DFT results

- InCo2Nb2Sb (space group I-42d, No. 122): r2SCAN+SOC energy separation of the spin-split valence bands 0.00 meV, spin-splitting energy ΔE (CB) 0.00 meV, SOC-induced spin-splitting parameter α (conduction band) 0.09 eV Å
- non-crystalline SiO1.31N0.46: r2SCAN+rVV10 (remark: a learned potential made the glass; the cells have voids) amorphous limit of thermal conductivity (Cahill–Pohl) at room temperature 1.2 W m⁻¹ K⁻¹, high-temperature minimum thermal conductivity (Cahill model) 1.5 W m⁻¹ K⁻¹, compressional wave velocity 7.18 km/s, transverse elastic wave velocity 4.24 km/s
- CrVO4-type TiPO4: r2SCAN+U Curie-Weiss temperature θ_CW -105 K
- TlCsGeF6 (space group P312, No. 149): r2SCAN Cs 5p orbital occupancy per atom 6.0, centroid of the occupied Cs 5p PDOS (E_VBM = 0) -5.46 eV, Tl 6s orbital occupancy per atom 1.9, centroid of the occupied Tl 6s PDOS (E_VBM = 0) -1.57 eV, Tl 6p orbital occupancy per atom 0.3, centroid of the occupied Tl 6p PDOS (E_VBM = 0) -2.94 eV
- CuAu-ordered Ga2AsP: r2SCAN+SOC 900 K conductivity-to-relaxation-time ratio (undoped) 0.00090 ×10¹⁸ per Ω m s
- RbTlHgCl4 (space group P21/m): r2SCAN+rVV10 VB1–VB2 splitting 0.00 eV
- TlPdYb (space group P-62m, No. 189): r2SCAN interband ε_2 at 0.5 eV 90, interband ε_2 at 0.75 eV 67, interband ε_2 at 1 eV 47, interband ε_2 at 1.25 eV 26, interband ε_2 at 1.5 eV 26, interband ε_2 at 2 eV 14
- Cr3NaCs4Br12 (space group Im-3m, No. 229): r2SCAN magnetic ordering (Curie) temperature 351 K, magnetic ordering temperature in the mean-field approximation 526 K, Curie-Weiss temperature θ_CW 526 K, magnon bandwidth 141 meV
- CuLiO2 (space group C2/m, No. 12): r2SCAN weighted surface energy of the Wulff shape 0.54 J/m², relative area of the most exposed facet family in the Wulff construction 58 %, Wulff shape flatness 2.51, elongation of the Wulff shape 2.03, Wulff shape sphericity Ψ 0.66, formation energy at a particle size of 5 nm -1.198 eV atom⁻¹
- RhMgYSi2 (space group C2/m, No. 12): r2SCAN Y 4d orbital occupancy per atom 2.3, centre of gravity of the occupied Y 4d states with respect to the Fermi energy -2.72 eV, Rh 4d orbital occupancy per atom 8.4, centre of gravity of the occupied Rh 4d states with respect to the Fermi energy -3.16 eV, Si 3p orbital occupancy per atom 3.2, centre of gravity of the occupied Si 3p states with respect to the Fermi energy -3.30 eV
- Mo6Nb5Ta (space group Immm, No. 71): r2SCAN density of states at the Fermi energy 0.56 per eV per atom
- In2CaF8 (space group C2/m, No. 12), antisite In on the Ca sublattice: r2SCAN with HSE06 band edges trap level E_t − E_v (+1/0) 6.04 eV, trap depth E_c − E_t (+1/0) 0.86 eV, trap level E_t − E_v (0/-1) 6.13 eV, trap depth E_c − E_t (0/-1) 0.77 eV
- Ti6Sn2As (space group P-62m): r2SCAN interband ε_2 at 0.5 eV 59, interband ε_2 at 0.75 eV 53, interband ε_2 at 1 eV 37, interband ε_2 at 1.25 eV 37, interband ε_2 at 1.5 eV 31, interband ε_2 at 2 eV 14
- Rh5CuAl4 (space group P4/mmm): r2SCAN plasma energy 4.01 eV, Fermi velocity v_F (rms) 5.33 ×10⁵ m/s, resistivity–mean free path product (ρλ) 17.6 ×10⁻¹⁶ Ω m², plasma frequency along the direction where it is lowest 2.89 eV, largest intraband plasma frequency 4.46 eV, product of bulk resistivity and mean free path (ρ_0λ) along the optimal axis 14.3 ×10⁻¹⁶ Ω m²
- TaBiLi2O6(10-10) surface (space group R3, No. 146): band alignment in G0W0 (on r2SCAN's bands) (remark: from the mean of two faces 0.7 eV apart; a learned potential puts a cut that couldn't be used 0.31 J/m² lower) surface G₀W₀ ionisation potential (IP) 8.56 eV, electron affinity χ of the lowest-energy surface from G_0W_0 5.42 eV
- NiCrO5P (space group C2/c, No. 15), at 600 K: r2SCAN+U lattice thermal conductivity 6.2 W m⁻¹ K⁻¹, isotopically pure κ_ph 6.3 W m⁻¹ K⁻¹, phonon thermal conductivity for a grain size of 100 nm 4.8 W m⁻¹ K⁻¹, lattice thermal diffusivity (D_lat) 1.8 mm²/s, volumetric heat capacity at constant volume 3.40 MJ/(m³ K), heat-capacity-weighted phonon–phonon linewidth in per cent of frequency 2.7